{"formula": "rhombohedral Cs₂AlU₃O₁₂", "sg": "R3̄m", "xc": "r²SCAN", "perceptual lightness L*": 42, "colour parameter a*": 0.00, "yellowness (b*)": -10, "CIE 1976 a,b chroma": 10}
{"formula": "orthorhombic Sc₃Cu₂Ga₃", "sg": "Cmcm", "xc": "r²SCAN", "perceptual lightness L*": 75, "colour parameter a*": 2, "yellowness (b*)": 7, "CIE 1976 a,b chroma": 7}
{"formula": "Ca2PtSi2", "sg": "C2/m", "xc": "r²SCAN", "perceptual lightness L*": 74, "colour parameter a*": 0.00, "yellowness (b*)": 11, "CIE 1976 a,b chroma": 11}
{"formula": "cubic ScNiRuAl", "sg": "F4̄3m", "xc": "r²SCAN", "perceptual lightness L*": 72, "colour parameter a*": 2, "yellowness (b*)": 4, "CIE 1976 a,b chroma": 4}
{"formula": "Mg6ZnGa", "sg": "I4/mmm", "xc": "r²SCAN", "perceptual lightness L*": 95, "colour parameter a*": 0.00, "yellowness (b*)": 0.00, "CIE 1976 a,b chroma": 0.00}
{"formula": "In3Bi", "sg": "I4/mmm", "xc": "r2SCAN+rVV10", "perceptual lightness L*": 91, "colour parameter a*": 1, "yellowness (b*)": -1, "CIE 1976 a,b chroma": 2}
{"formula": "orthorhombic BaNi₂Ge₂", "sg": "Cmcm", "xc": "r²SCAN", "perceptual lightness L*": 72, "colour parameter a*": 2, "yellowness (b*)": 3, "CIE 1976 a,b chroma": 4}
{"formula": "PdSnP", "sg": "P21/c", "xc": "r²SCAN", "perceptual lightness L*": 79, "colour parameter a*": -1, "yellowness (b*)": 1, "CIE 1976 a,b chroma": 1}
{"formula": "SnSb", "sg": "Cmcm", "xc": "r2SCAN+rVV10", "perceptual lightness L*": 87, "colour parameter a*": 1, "yellowness (b*)": -2, "CIE 1976 a,b chroma": 3}
{"formula": "LaMgIn5", "sg": "P4/mmm", "xc": "r²SCAN", "perceptual lightness L*": 88, "colour parameter a*": 0.00, "yellowness (b*)": 6, "CIE 1976 a,b chroma": 6}
{"formula": "monoclinic La₄GaAsSe₂", "sg": "P2/m", "xc": "r2SCAN+rVV10", "perceptual lightness L*": 60, "colour parameter a*": -1, "yellowness (b*)": -1, "CIE 1976 a,b chroma": 2}
{"formula": "rhombohedral CaMg₂Pd₄Sn", "sg": "R3̄m", "xc": "r²SCAN", "perceptual lightness L*": 77, "colour parameter a*": 2, "yellowness (b*)": 8, "CIE 1976 a,b chroma": 8}
{"formula": "Tb2Ni2Al", "sg": "Immm", "xc": "r²SCAN", "perceptual lightness L*": 79, "colour parameter a*": -1, "yellowness (b*)": 2, "CIE 1976 a,b chroma": 2}
{"formula": "TbPtGa", "sg": "Pnma", "xc": "r²SCAN", "perceptual lightness L*": 75, "colour parameter a*": 4, "yellowness (b*)": 7, "CIE 1976 a,b chroma": 8}
{"formula": "tetragonal Mg₂Rh₂PdZn₅", "sg": "P4/mbm", "xc": "r²SCAN", "perceptual lightness L*": 78, "colour parameter a*": 2, "yellowness (b*)": 11, "CIE 1976 a,b chroma": 11}
{"formula": "orthorhombic TbMnSi", "sg": "Pnma", "xc": "r²SCAN", "perceptual lightness L*": 73, "colour parameter a*": -3, "yellowness (b*)": -1, "CIE 1976 a,b chroma": 4}
{"formula": "rhombohedral FeCo₄", "sg": "R3̄m", "xc": "r²SCAN", "perceptual lightness L*": 76, "colour parameter a*": 1, "yellowness (b*)": -4, "CIE 1976 a,b chroma": 4}
{"formula": "Ba2CaMg", "sg": "P4mm", "xc": "r²SCAN", "perceptual lightness L*": 80, "colour parameter a*": 1, "yellowness (b*)": 8, "CIE 1976 a,b chroma": 8}
{"formula": "orthorhombic SrLaRh₂In₄", "sg": "Amm2", "xc": "r²SCAN", "perceptual lightness L*": 74, "colour parameter a*": 2, "yellowness (b*)": -1, "CIE 1976 a,b chroma": 2}
{"formula": "orthorhombic HfZrZn₂In", "sg": "Amm2", "xc": "r²SCAN", "perceptual lightness L*": 77, "colour parameter a*": 1, "yellowness (b*)": 1, "CIE 1976 a,b chroma": 1}
{"formula": "Er4RhIn", "sg": "F-43m", "xc": "r²SCAN", "perceptual lightness L*": 75, "colour parameter a*": 0.00, "yellowness (b*)": -8, "CIE 1976 a,b chroma": 8}
{"formula": "orthorhombic TiSnBi", "sg": "Fddd", "xc": "r²SCAN", "perceptual lightness L*": 80, "colour parameter a*": 1, "yellowness (b*)": 1, "CIE 1976 a,b chroma": 1}
{"formula": "orthorhombic Nb₁₄WSb", "sg": "Cmmm", "xc": "r²SCAN", "perceptual lightness L*": 80, "colour parameter a*": 2, "yellowness (b*)": 4, "CIE 1976 a,b chroma": 4}
{"formula": "CsCl-type TmAu", "sg": "Pm-3m", "xc": "r²SCAN", "perceptual lightness L*": 73, "colour parameter a*": 13, "yellowness (b*)": 15, "CIE 1976 a,b chroma": 20}